Simulation summary

Within r²SCAN, monoclinic Rb₂Na₂BaF₇ in C2/m, no. 12 is found to have a convex hull distance ΔE_hull of 51 meV per atom, an energy of cohesion of 3.95 eV per atom and a density ρ of 3.95 g/cm3. ScMgAuSn in Pmmm was studied in r²SCAN, where its Im ε_inter at ħω = 3 eV equals 13 and its Im ε_inter at ħω = 5 eV equals 7.6. Within HSE06, the (112̄0) facet of trigonal ordered Mg₀.₅Zn₀.₅Se in P3m1, no. 156 (terminated by MgZnSe₂ over MgZnSe₂, from the bulk band edges) is found to have a surface electron affinity (EA) of 3.71 eV. P-type conduction in tetragonal Na₂CaP₄O₁₂ in P4/nbm, no. 125 was studied in r²SCAN+SOC, where its S at carrier concentration 1e+18 cm⁻³ and T = 900 K equals 751 μV K⁻¹, its S at carrier concentration 1e+19 cm⁻³ and T = 900 K equals 553 μV K⁻¹, its S at carrier concentration 1e+20 cm⁻³ and T = 900 K equals 356 μV K⁻¹ and its S at carrier concentration 1e+21 cm⁻³ and T = 900 K equals 174 μV K⁻¹. CH3O3 in P21/c was studied in r²SCAN+rVV10, where its valence-band separation Ev1 − Ev2 equals 0.05 eV. Within r²SCAN+rVV10, hexagonal La₂Ru₂I in P6₃/mmc, no. 194 is found to have a ratio of absorption cross-section to particle volume for a small sphere suspended in water at wavelengths of 400 to 700 nm of 11 μm²/μm³ and a ratio of absorption cross-section to particle volume for a small sphere suspended in water at wavelengths of 700 to 1350 nm of 3.7 μm²/μm³. Within r²SCAN+rVV10, monoclinic MnNb₂S₆ in C2/m, no. 12 is found to have a Mn-projected ⟨ωph⟩ of 205 cm-1, a Nb-projected ⟨ωph⟩ of 202 cm-1 and a S-projected ⟨ωph⟩ of 274 cm-1. Within r²SCAN+rVV10, rhombohedral ordered In₀.₅Al₀.₅Sb in R3m, no. 160 (300 K) is found to have a κL,a of 18 W/(m K), a κL along b of 18 W/(m K) and a lattice thermal conductivity along [001] of 13 W/(m K).